Computed values

Calculations on Hf2Ni2Si3 (space group Cmcm) with anisotropic Eliashberg theory in r2SCAN yield a Tc within anisotropic Migdal-Eliashberg theory at the r2SCAN level of 0.0 K.
Calculations on SrPbSn2 (space group R-3m, #166) with anisotropic Eliashberg theory in r2SCAN yield a Tc within anisotropic Migdal-Eliashberg theory at the r2SCAN level of 3.4 K.
Calculations on Ti8C4N3 (space group C2/m, #12) with anisotropic Eliashberg theory in r2SCAN yield a Tc within anisotropic Migdal-Eliashberg theory at the r2SCAN level of 0.2 K.
With anisotropic Eliashberg theory in r2SCAN, we obtain for Zr5TiN6 (space group C2/m, #12) a Tc within anisotropic Migdal-Eliashberg theory at the r2SCAN level of 14.5 K.